First-principles data

| formula | space group | functional | remark | result |
|---|---|---|---|---|
| ScPd5Ga2 | I4/mmm | r2SCAN | - | volume 15.1 Å³ per atom |
| NiPt2 | C2/m | r2SCAN | - | magnetic moment 0.00 μB per atom |
| GaSCl | R3m | vdW-DF3-opt1 | - | calculated smallest direct gap 2.390 eV |
| HfO2(010) [Pbca]/HfN(100) | - | r2SCAN+rVV10 | an idealized interface; this method failed its lab check | inverse interface capacitance with relaxed ions 0.6 m²/F; added equivalent oxide thickness with relaxed ions 0.2 Å |